Simulation summary

Formula  Symmetry  Theory  Result
CoAl  P213, #198  SevenNet-l3i5 (machine-learned potential)  conventional cell volume 98.45 Å³; number of atoms in the cell 8
AgNiZn2  P4/mmm  HSE03  conventional cell volume (4 atoms) 55.72 Å³
corundum-type Ga2O3  -  r2SCAN+rVV10  unit cell volume (hexagonal axes, Z = 6) 288.9 Å³; volume per atom 9.630 Å³
Zn7In11Ge7P25  P1, #1  r²SCAN  volume of the unit cell (Z = 1) 1116 Å³
TaRhNiZn  I-4m2, #119  r²SCAN  unit cell volume (8 atoms) 109.8 Å³
RhPd3  I4/mmm, #139  vdW-DF2  unit cell volume (Z = 2) 133.4 Å³
LiInS2  R3m, #160  r²SCAN  unit cell volume (hexagonal axes, Z = 3) 274.5 Å³; volume per atom 22.88 Å³
InB3Sb4  Pm  GGA-PBE  cell volume (Z = 1) 177.3 Å³; volume per atom 22.17 Å³
Sr16Al24PO48Se3  F-43m, #216  r²SCAN  volume of the conventional unit cell 6480 Å³; number of atoms in the cell 368
CrN2  P63/mmc, #194  r²SCAN  unit-cell volume (Z = 2) 46.69 Å³; volume per atom 7.782 Å³
δ-TiH2  -  GGA-PBEsol  conventional cell volume (Z = 4) 83.80 Å³
Ta2Sn  I4/mmm, #139  AM05  conventional cell volume 111.6 Å³; number of formula units Z 2
K2In2BiSb  C2/m, #12  r2SCAN+rVV10  unit cell volume (24 atoms) 803.5 Å³
Rb2BaNp2O7  I4/mmm, #139  r²SCAN  cell volume (24 atoms) 433.0 Å³
ScTe  P-6m2  SOGGA  unit cell volume (2 atoms) 48.27 Å³
MgSc3O  Pm-3m, #221  r2SCAN-L  unit cell volume (5 atoms) 89.40 Å³
MnP-type NiSi  Pnma  GGA-PBEsol  cell volume (8 atoms) 94.40 Å³
SnPtS4  P2/m, #10  PET-OMAD-S (machine-learned potential)  unit cell volume 118.6 Å³; number of atoms in the cell 6; volume per atom 19.77 Å³
ZnIn4As4S  R3m, #160  GGA-PBEsol  conventional cell volume (hexagonal axes) 798.6 Å³; number of formula units Z 3
SnSi3  P-4m2  r²SCAN  cell volume V (4 atoms) 93.79 Å³
Lu2Ni2O7  Fd-3m, #227  GGA-PBEsol  conventional cell volume 903.8 Å³; number of formula units Z 8
Ca4Co4BCSi2  C2/m  GGA-PBEsol  unit cell volume 407.1 Å³; number of atoms in the cell 24; volume per atom 16.96 Å³
Zr6GeBi2  P-6, #174  PET-MAD-S 1.6 (machine-learned potential)  unit cell volume (Z = 1) 206.8 Å³
CaMgPBr  R3m  MACE-MPA-0+D3(BJ) (machine-learned potential)  unit-cell volume (hexagonal axes, Z = 3) 285.9 Å³
BaTaNiSe3  Cmcm, #63  r2SCAN+rVV10  unit cell volume 526.6 Å³; number of atoms in the cell 24
Bi2MnFeO6  R3, #146  GGA-PBEsol  unit cell volume (hexagonal axes) 350.5 Å³; number of atoms in the cell 30
WSiGe  P3212  LAK  unit-cell volume 129.2 Å³; number of formula units Z 3
Na2SnO3  Cmcm, #63  r²SCAN  unit cell volume 351.8 Å³; number of formula units Z 4
TlPuV2O8  C2/m, #12  r2SCAN+U  unit cell volume (24 atoms) 432.5 Å³
Ti9Al3C2N  P-3m1, #164  GGA-PBEsol  cell volume V 210.0 Å³; number of atoms in the cell 15
SrAg3Ga2  P6/mmm, #191  GGA-PBEsol  unit cell volume 121.1 Å³; number of formula units Z 1
Hf6TaC7  R-3m, #166  GGA-PBE  unit cell volume (hexagonal axes) 517.9 Å³; number of atoms in the cell 42; volume per atom 12.33 Å³